DFT results

orthorhombic Po₂S₃ (space group Pnma) | r2SCAN meta-GGA | unit cell volume (Z = 4): 556.4 Å³ | volume per atom: 27.82 Å³
Mo2N (space group P63/mmc) | SevenNet-0 (machine-learned potential) | unit cell volume (6 atoms): 73.85 Å³ | volume per atom: 12.31 Å³
Ni2Ge (space group Pnma) | DFT (PBE) | unit cell volume (Z = 4): 144.0 Å³
kesterite SnZnAg₂Te₄ | r2SCAN meta-GGA | unit cell volume: 515.2 Å³ | number of formula units Z: 2
monoclinic Lu₂SrF₈ (space group C2/m) | PET-MAD-S 1.6 (machine-learned potential) | unit cell volume: 278.4 Å³ | number of formula units Z: 2
monoclinic Pd₇Te₃ (space group C2/m) | r2SCAN meta-GGA | unit cell volume: 358.4 Å³ | number of formula units Z: 2 | volume per atom: 17.92 Å³
orthorhombic CuPdNi₃ (space group Cmcm) | HSE06 hybrid DFT (remark: doubtful) | unit cell volume (20 atoms): 252.1 Å³
Sr2ZnP2 (space group Cmc21) | LAK | unit cell volume (20 atoms): 532.2 Å³
cubic MnY₂Se₄ (space group Fd3̄m) | MACE-MPA-0 (machine-learned potential) | unit cell volume (56 atoms): 1585 Å³
KNaS2O7 (space group C2) | HSE06 hybrid DFT | unit cell volume (Z = 2): 380.8 Å³ | volume per atom: 17.31 Å³
tetragonal GaHfCa (space group P4/nmm) | DFT (PBEsol) | unit cell volume (6 atoms): 145.8 Å³
monoclinic Bi₂O₆C₄ (space group C2/m) | r²SCAN+rVV10 | unit cell volume (24 atoms): 325.0 Å³
MgZnSi2Sb2As2 (space group C2) | PET-OMAD-S (machine-learned potential) | unit cell volume: 404.2 Å³ | number of formula units Z: 2
hexagonal Zr₆GeBi₂ (space group P6̄) | r2SCAN meta-GGA | unit cell volume: 205.7 Å³ | number of formula units Z: 1
rhombohedral perovskite AlBiO₃ | DFT (PBEsol) | unit cell volume (hexagonal axes): 332.6 Å³ | number of formula units Z: 6
monoclinic ordered In₀.₇₅Ga₀.₂₅Te₀.₂₅Se₀.₅S₀.₂₅ (space group P2/m) | rev-vdW-DF2 | unit cell volume (16 atoms): 470.2 Å³
tetragonal Ag₂Se (space group P4/nmm) | r²SCAN+rVV10 | unit cell volume (6 atoms): 139.4 Å³
orthorhombic BiSeI (space group Pnma) | MS2 | unit cell volume: 405.9 Å³ | number of atoms in the cell: 12
monoclinic SnTl₂GeCl₆ (space group Cm) | r²SCAN+rVV10 | unit cell volume: 618.0 Å³ | number of formula units Z: 2
triclinic Os₄Cs₉O₂₁ (space group P1) | r2SCAN meta-GGA | unit cell volume (34 atoms): 786.4 Å³
hexagonal MgNa₅ (space group P6̄2m) | DFT (PBEsol) | unit cell volume: 194.5 Å³ | number of formula units Z: 1
Sn6S5Se (space group C2/m) | PBEsol0 | unit cell volume: 580.2 Å³ | number of atoms in the cell: 24 | volume per atom: 24.18 Å³
monoclinic GaGeS (space group C2/m) | PET-OMat-S+D3(BJ) (machine-learned potential) | unit cell volume: 267.5 Å³ | number of atoms in the cell: 12
monoclinic ZnLaB₅O₁₀ (space group P2₁/c) | r2SCAN meta-GGA | unit cell volume: 636.5 Å³ | number of formula units Z: 4
cubic CdLi₃ (space group Pm3̄m) | DFT (PBE) | unit cell volume (4 atoms): 74.42 Å³
Ca3ZnAl3Cd2 (space group P-62m) | DFT (PBEsol) | unit cell volume (9 atoms): 200.7 Å³
monoclinic SiCP₂ (space group P2/m) | r2SCAN meta-GGA | unit cell volume (Z = 2): 110.7 Å³
tetragonal Pb₃CdS₂SeTe (space group I4mm) | DFT (PBEsol) | unit cell volume: 879.0 Å³ | number of formula units Z: 4
beta-tin Ge | PET-OMat-S (machine-learned potential) | unit cell volume: 77.38 Å³ | number of atoms in the cell: 4
orthorhombic Al₄Pt₃Pd₃Ca₂ (space group Cmmm) | HSE06 hybrid DFT | unit cell volume: 425.0 Å³ | number of formula units Z: 2
cubic Ir₇Ti (space group Fm3̄m) | OFR2 | unit cell volume: 452.8 Å³ | number of atoms in the cell: 32
tetragonal ordered ScTiSi₀.₂₅Ge₀.₇₅ (space group I4mm) | DFT (PBEsol) | unit cell volume (24 atoms): 429.5 Å³ | volume per atom: 17.90 Å³